Calculated properties

We ran r²SCAN, Reuss's bound at 300 K on RaAc2O4 (Fd-3m) and found that its r2SCAN-calculated K_Reuss at room temperature is 79.6 GPa.
We ran r²SCAN, Reuss's bound at 300 K on full-Heusler Mn2TiSi and found that its r2SCAN-calculated K_Reuss at room temperature is 204.8 GPa.